Calculated properties

MgZn$_{3}$CdO$_{5}$ [Cm, #8] by SevenNet-0 (machine-learned potential) => volume of the unit cell 263.9 Å³, number of formula units Z 2
Cr$_{3}$S$_{4}$ [R-3, #148] by DFT-r2SCAN => volume of the unit cell (hexagonal axes, Z = 6) 676.4 Å³
ordered PdGe$_{0.25}$Si$_{0.75}$ [Pm, #6] by revPBE => volume of the unit cell 126.4 Å³, number of atoms in the cell 8
Mg$_{2}$SiO$_{4}$ [P-3m1, #164] by DFT-r2SCAN => volume of the unit cell 145.9 Å³, number of formula units Z 2
Ta3N2S [P63/mmc] by DFT-r2SCAN => volume of the unit cell 146.4 Å³, number of formula units Z 2
AuCa [Cmcm, #63] by BEEF-vdW (remark: doubtful: it relaxed to a cell whose proportions differ from the given one's by over 8%) => volume of the unit cell (8 atoms) 236.8 Å³
NbCr$_{4}$MoC$_{6}$ [P-6m2, #187] by DFT-PBEsol => volume of the unit cell 108.1 Å³, number of atoms in the cell 12
ordered FeNiTlTe$_{1.5}$S$_{0.5}$ [C2, #5] by PET-OMat-S (machine-learned potential) (remark: not the ground state) => volume of the unit cell (20 atoms) 461.4 Å³
InB$_{4}$P$_{5}$ [R3m, #160] by DFT-r2SCAN => volume of the unit cell (hexagonal axes, Z = 3) 430.1 Å³, volume per atom 14.34 Å³
MgCu47Sn16 [Cm] by DFT-r2SCAN => volume of the unit cell 1814 Å³, number of atoms in the cell 128, volume per atom 14.17 Å³
In$_{4}$GaN$_{2}$Sb$_{3}$ [R3m, #160] by DFT (LDA) => volume of the unit cell (hexagonal axes) 729.4 Å³, number of atoms in the cell 30, volume per atom 24.31 Å³
fcc Pb by DFT (LDA) => volume of the unit cell (4 atoms) 115.7 Å³
YbPdAl$_{2}$ [Cmcm, #63] by DFT-r2SCAN => volume of the unit cell (16 atoms) 303.7 Å³
VCuCl$_{2}$F [P2/m, #10] by DFT-r2SCAN (remark: not the ground state) => volume of the unit cell (5 atoms) 89.99 Å³
Si$_{2}$CGe [P3m1, #156] by SevenNet-0 (machine-learned potential) => volume of the unit cell (4 atoms) 63.33 Å³
ScHfRhZn [P4mm, #99] by optB88-vdW => volume of the unit cell (Z = 1) 70.85 Å³
MnMoO$_{4}$ [I4$_{1}$md, #109] by r2SCAN+U => volume of the unit cell (24 atoms) 259.4 Å³
Zr$_{2}$Ag [I4/mmm, #139] by DFT-PBEsol => volume of the unit cell (6 atoms) 123.4 Å³
InGe$_{2}$NbO$_{8}$ [I-4m2, #119] by PET-OMat-S (machine-learned potential) => volume of the unit cell 285.4 Å³, number of atoms in the cell 24
MgZn$_{2}$O$_{3}$ [Imm2, #44] by DFT-PBE => volume of the unit cell (Z = 2) 147.2 Å³, volume per atom 12.27 Å³
La3PdAg2In3 [P-62m] by DFT-PBEsol => volume of the unit cell (Z = 1) 219.0 Å³
MgCd$_{2}$BeS$_{4}$ [Pc, #7] by DFT-HSE06 => volume of the unit cell 343.4 Å³, number of formula units Z 2
K$_{2}$PdSe$_{2}$ [Cmc2$_{1}$, #36] by r2SCAN+SOC => volume of the unit cell 558.8 Å³, number of formula units Z 4
CsHgBrI$_{2}$ [P2$_{1}$/m, #11] by DFT-r2SCAN => volume of the unit cell 468.3 Å³, number of atoms in the cell 10
Mn$_{2}$ZnAs$_{2}$ [P-3m1, #164] by r2SCANh => volume of the unit cell (Z = 1) 99.80 Å³
MgScNi [P-62m, #189] by DFT-r2SCAN => volume of the unit cell (Z = 3) 157.6 Å³
Hf2TiC3 [I4/mmm] by DFT-PBEsol => volume of the unit cell (12 atoms) 138.3 Å³
SnHgSe$_{2}$ [R3m, #160] by rev-vdW-DF2 => volume of the unit cell (hexagonal axes, Z = 3) 368.2 Å³, volume per atom 30.68 Å³
BaAlSiF [P4/nmm, #129] by DFT-PBEsol => volume of the unit cell (8 atoms) 169.0 Å³
NdZn$_{2}$GaGe [I4mm, #107] by DFT-r2SCAN => volume of the unit cell 188.8 Å³, number of formula units Z 2
W$_{3}$VN$_{4}$ [P3m1, #156] by DFT-r2SCAN (remark: doubtful) => volume of the unit cell 92.33 Å³, number of formula units Z 1
Ba$_{3}$Au$_{2}$Zn$_{2}$As$_{4}$ [P-3m1, #164] by DFT-r2SCAN => volume of the unit cell (Z = 1) 289.2 Å³